{"compound": "Ga₁₂Hf", "space_group": "Im-3, cubic", "method": "r2SCAN", "plasma frequency [eV]": 5.71, "rms Fermi velocity [×10⁵ m/s]": 6.87, "resistivity times mean free path [×10⁻¹⁶ Ω m²]": 11.4}
{"compound": "Cs₂KC₂O₆", "space_group": "C2/m, monoclinic", "method": "r2SCAN", "plasma frequency [eV]": 0.44, "rms Fermi velocity [×10⁵ m/s]": 0.37, "resistivity times mean free path [×10⁻¹⁶ Ω m²]": 97.1, "lowest plasma frequency [eV]": 0.32, "highest plasma frequency [eV]": 0.53, "resistivity times mean free path along best axis [×10⁻¹⁶ Ω m²]": 68.2}
{"compound": "Mg6Ni16Ge7", "space_group": "Fm-3m", "method": "r2SCAN", "plasma frequency [eV]": 2.41, "rms Fermi velocity [×10⁵ m/s]": 2.03, "resistivity times mean free path [×10⁻¹⁶ Ω m²]": 19.8}
{"compound": "Al₄GaAg₃La₂", "space_group": "P-4m2, tetragonal", "method": "r2SCAN", "plasma frequency [eV]": 4.61, "rms Fermi velocity [×10⁵ m/s]": 6.58, "resistivity times mean free path [×10⁻¹⁶ Ω m²]": 15.9, "lowest plasma frequency [eV]": 3.62, "highest plasma frequency [eV]": 5.03, "resistivity times mean free path along best axis [×10⁻¹⁶ Ω m²]": 13.3}
{"compound": "Rh₂NiLu₃", "space_group": "P4/mmm, tetragonal", "method": "r2SCAN", "plasma frequency [eV]": 4.88, "rms Fermi velocity [×10⁵ m/s]": 5.99, "resistivity times mean free path [×10⁻¹⁶ Ω m²]": 13.3, "lowest plasma frequency [eV]": 4.23, "highest plasma frequency [eV]": 5.97, "resistivity times mean free path along best axis [×10⁻¹⁶ Ω m²]": 9.76}
{"compound": "Ni₁₂VGe₃", "space_group": "P4/mmm, tetragonal", "method": "r2SCAN", "plasma frequency [eV]": 1.99, "rms Fermi velocity [×10⁵ m/s]": 2.50, "resistivity times mean free path [×10⁻¹⁶ Ω m²]": 32.4, "lowest plasma frequency [eV]": 1.28, "highest plasma frequency [eV]": 2.26, "resistivity times mean free path along best axis [×10⁻¹⁶ Ω m²]": 24.8}
{"compound": "Mo₃WTe₂Se₂S₄", "space_group": "P3m1, trigonal", "method": "r²SCAN+rVV10", "plasma frequency [eV]": 0.56, "rms Fermi velocity [×10⁵ m/s]": 1.95, "resistivity times mean free path [×10⁻¹⁶ Ω m²]": 338, "lowest plasma frequency [eV]": 0.00, "highest plasma frequency [eV]": 0.68, "resistivity times mean free path along best axis [×10⁻¹⁶ Ω m²]": 225}
{"compound": "Ga₄InPt₃La₂", "space_group": "P-4m2, tetragonal", "method": "r2SCAN", "plasma frequency [eV]": 4.23, "rms Fermi velocity [×10⁵ m/s]": 5.40, "resistivity times mean free path [×10⁻¹⁶ Ω m²]": 15.6, "lowest plasma frequency [eV]": 2.57, "highest plasma frequency [eV]": 4.85, "resistivity times mean free path along best axis [×10⁻¹⁶ Ω m²]": 11.9}
{"compound": "Zr₅C₃As₂", "space_group": "R-3m, rhombohedral", "method": "r2SCAN", "plasma frequency [eV]": 3.99, "rms Fermi velocity [×10⁵ m/s]": 4.93, "resistivity times mean free path [×10⁻¹⁶ Ω m²]": 15.8, "lowest plasma frequency [eV]": 1.82, "highest plasma frequency [eV]": 4.71, "resistivity times mean free path along best axis [×10⁻¹⁶ Ω m²]": 11.4}
{"compound": "Ru₆TaZr₅", "space_group": "Immm, orthorhombic", "method": "r2SCAN", "plasma frequency [eV]": 4.54, "rms Fermi velocity [×10⁵ m/s]": 5.79, "resistivity times mean free path [×10⁻¹⁶ Ω m²]": 15.6, "lowest plasma frequency [eV]": 4.44, "highest plasma frequency [eV]": 4.69, "resistivity times mean free path along best axis [×10⁻¹⁶ Ω m²]": 15.1}
{"compound": "Zn₄RhCa", "space_group": "Pmma, orthorhombic", "method": "r2SCAN", "plasma frequency [eV]": 4.05, "rms Fermi velocity [×10⁵ m/s]": 5.60, "resistivity times mean free path [×10⁻¹⁶ Ω m²]": 17.8, "lowest plasma frequency [eV]": 3.09, "highest plasma frequency [eV]": 4.96, "resistivity times mean free path along best axis [×10⁻¹⁶ Ω m²]": 12.0}
{"compound": "Rh₃MnY₂Ge₄", "space_group": "P-4m2, tetragonal", "method": "r2SCAN", "plasma frequency [eV]": 2.99, "rms Fermi velocity [×10⁵ m/s]": 3.51, "resistivity times mean free path [×10⁻¹⁶ Ω m²]": 21.2, "lowest plasma frequency [eV]": 1.59, "highest plasma frequency [eV]": 3.49, "resistivity times mean free path along best axis [×10⁻¹⁶ Ω m²]": 15.8}